DFT results

At the r²SCAN level, monoclinic AmK4F10 (space group C2/m) shows a sizes of spin moments (with spin-orbit coupling, Am) of 3.58 μB.

According to r²SCAN+U, orthorhombic MnCmO3 (space group Pnma) has a sizes of spin moments (with spin-orbit coupling, Mn) of 3.34 μB, a sizes of spin moments (with spin-orbit coupling, Cm) of 6.20 μB and a net spin moment (with spin-orbit coupling) of 2.84 μB per formula unit.

According to r²SCAN, tetragonal UCe4N5 (space group I4/mmm) has a sizes of spin moments (with spin-orbit coupling, Ce) of 0.52 μB, a sizes of spin moments (with spin-orbit coupling, U) of 1.36 μB and a net spin moment (with spin-orbit coupling) of 0.74 μB per formula unit.

At the r²SCAN+rVV10 level, orthorhombic MnCuFr2S4 (space group Fddd) shows a sizes of spin moments (with spin-orbit coupling, Mn) of 2.10 μB and a net spin moment (with spin-orbit coupling) of 2.00 μB per formula unit.

According to r²SCAN, monoclinic Pt8Fe2Ti (space group C2/m) has a sizes of spin moments (with spin-orbit coupling, Ti) of 0.19 μB, a sizes of spin moments (with spin-orbit coupling, Fe) of 3.41 μB and a net spin moment (with spin-orbit coupling) of 7.77 μB per formula unit.

According to r²SCAN+U+rVV10, FeIBr (space group P-1) has a sizes of spin moments (with spin-orbit coupling, Fe) of 3.53 μB.

At the r²SCAN+U level, monoclinic Pu2FrF8 (space group C2/m) shows a sizes of spin moments (with spin-orbit coupling, Pu) of 3.86 μB and a net spin moment (with spin-orbit coupling) of 8.68 μB per formula unit.

According to r²SCAN, cubic AlIrNiMg (space group F-43m) has a sizes of spin moments (with spin-orbit coupling, Ni) of 0.35 μB.

According to r²SCAN+rVV10, Na2Cu2NpTe4 (space group P-1) has a sizes of spin moments (with spin-orbit coupling, Np) of 3.17 μB.

At the r²SCAN+rVV10 level, monoclinic U(C2O4)2·2H2O (space group C2/c) shows a sizes of spin moments (with spin-orbit coupling, U) of 1.64 μB and a net spin moment (with spin-orbit coupling) of 1.89 μB per formula unit.

At the r²SCAN level, rhombohedral Al3MnHf2 (space group R-3m) shows a sizes of spin moments (with spin-orbit coupling, Mn) of 3.24 μB.

According to r²SCAN+rVV10, tetragonal Pa2Rb3Se5Cl2 (space group I4/mmm) has a sizes of spin moments (with spin-orbit coupling, Pa) of 0.38 μB.

According to r²SCAN+U, monoclinic CoRaF4 (space group P21) has a sizes of spin moments (with spin-orbit coupling, Co) of 2.60 μB.

At the r²SCAN+U level, WO2 (space group Fm-3m) shows a sizes of spin moments (with spin-orbit coupling, W) of 1.12 μB and a net spin moment (with spin-orbit coupling) of 1.98 μB per formula unit.

At the r²SCAN+rVV10 level, NiMnSnSe3 (space group P21/m) shows a sizes of spin moments (with spin-orbit coupling, Ni) of 0.54 μB, a sizes of spin moments (with spin-orbit coupling, Mn) of 4.21 μB and a net spin moment (with spin-orbit coupling) of 3.74 μB per formula unit.

At the r²SCAN+U level, orthorhombic CaW2O9P2 (space group Pnma) shows a sizes of spin moments (with spin-orbit coupling, W) of 1.40 μB.